Computed values

compound & space group & functional & result \\
\hline
C10H17N3O5 & P-1 & r²SCAN+rVV10 & energy above hull (E$_{hull}$) 125 meV atom⁻¹; cohesive energy 4.60 eV per atom; theoretical density 1.47 g/cm³ \\
CeFe2Ge2 & I4/mmm & r2SCAN & bulk elastic modulus 104 GPa \\
C$_{22}$H$_{12}$N$_{2}$ & P2$_{1}$/c, No. 14 & r²SCAN+rVV10 shifted to the HSE06 gap & refractive index at 589 nm in a direction 25° from the a axis 1.58; refractive index at 589 nm at 48° to the c axis 2.61; RI at 589 nm (along b) 3.02 \\
Ta$_{2}$VSi$_{2}$Ge & Cmmm, No. 65 & PBEsol & theoretical energy band gap 0.0 eV \\
Fe$_{2}$Ni$_{2}$Ir & Pmma, No. 51 & r2SCAN & mean atomic volume 12 Å³/atom \\
Ba$_{4}$As$_{2}$Se & Fd-3m, No. 227 & r²SCAN+rVV10 & Pugh's ductility index (B/G) 6.39; longitudinal wave velocity 2.86 km s⁻¹; v$_{t}$ 1.03 km s⁻¹; Debye-averaged speed of sound 1.17 km s⁻¹; T$_{Debye}$ 98 K; minimum lattice thermal conductivity κ$_{min}$ 0.22 W/(m K) \\
monoclinic Bi$_{2}$O$_{3}$(010)/hexagonal MoSe$_{2}$(0001) & - & r²SCAN+rVV10 with HSE06 band edges & valence band offset (Bi$_{2}$O$_{3}$ relative to MoSe$_{2}$) -0.475 eV \\
MgSnF$_{6}$ & C2/m, No. 12 & AK13 & electron effective mass m* 1.10 m₀ \\